First-principles data

## AgMnF₃ [R3̄c], double counting: following, kelvin: 600
PBEsol+DMFT at 600 K results
magnetic-ion contribution to the states at the poorer edge of the DMFT gap (0 if there is no gap or a wide band sets it): 0.0 %

## B1 lanthanum antimonide, -1% biaxial strain in the (001) plane
DFT-PBEsol results
remark: doubtful
basal-plane resistivity due to electron-phonon scattering at 300 K: 33.91 μΩ-cm
phonon-limited resistivity along the c axis at 300 K: 37.01 μΩ-cm
total EPC strength λ: 0.082
electronic MFP λ_e (T = 300 K): 27.70 nm

## magnesium silver antimonide [I4̄m2], neutral Ag-on-Mg antisite, under +1.2% of biaxial strain in the (001) plane, 24-atom cell
TPSS results
electronic DOS in a window of about ±0.4 eV centered on the Fermi energy: 0.187 states/eV per atom

## KLuO2 [R-3m], gap: HSE06, wavelength: 589, thickness: 500
DFT-r2SCAN results
theoretical Kane energy at the minimum direct band gap: 3.15 eV

## AgBiPCl [R3m]
HSE06@PBE results
theoretical band gap: 1.05 eV

## half-Heusler MgCuBi
DFT-PBEsol results
remark: without LO-TO splitting
highest Γ-point phonon frequency: 195 cm⁻¹

## Re2Be [P63/mmc]
DFT-PBEsol results
bulk resistivity at room temperature: 16.6 μΩ-cm

## Cr₂WO₆ [P3̄1m]
DFT-r2SCAN results
crystal density: 7.13 g/cm³
energy relative to competing phases: 23 meV atom⁻¹
cohesion energy: 5.93 eV/atom
experimental value: Cr2WO6 (P42/mnm): density = 6680 kg/m³

## FeS₂O₆F₂ [P1̄]
PBEsol+U+V results
d character of the VBM (PBEsol+U+V): 14 %
average linear-response Hubbard U: 8.11 eV
mean linear-response V (metal–ligand): 1.32 eV

## YAlN2 [P3m1], at 3 GPa
PET-OMAD-S (machine-learned potential) results
frequency of the lowest Γ-point optical mode (negative values denote imaginary frequencies): 162.6 cm⁻¹
lattice thermal conductivity (κ_xx + κ_yy + κ_zz)/3 at 300 K: 19.29 W/m·K
lattice contribution to the thermal conductivity normal to the c axis at 300 K: 21.54 W/m·K
c-axis lattice thermal conductivity at 300 K: 14.79 W/m·K
isotopically pure lattice thermal conductivity κ_pure at 300 K, averaged over x, y and z: 19.29 W/m·K

## Si₄(OH)₅F₁₁ [P1]
r²SCAN+rVV10 results
total magnetic moment per atom: 0.00 μ_B/atom

## TiWTaAl [F4̄3m], on the lattice of TiWMoAl
DFT-PBEsol results
frequency of the lowest Γ-point optical mode (negative values denote imaginary frequencies): 150.7 cm⁻¹

## Cu₂ZrGa [Fm3̄m]
DFT-PBE results
theoretical band gap: 0.00 eV

## ordered In₀.₅Ga₀.₅P [P3m1], +1.2% uniaxial strain along [0001]
DFT-PBEsol results
volume: 22.8 Å³ per atom

## LiAlTe2 [P3m1]
DFT-HSE06 results
theoretical band gap: 1.01 eV

## KVOF₃ [Pc]
r²SCAN+rVV10 results
maximum local magnetic moment: 0.72 μB
spontaneous magnetization: 0.00 T
E(lowest non-FM order) − E(FM): -4 meV per magnetic atom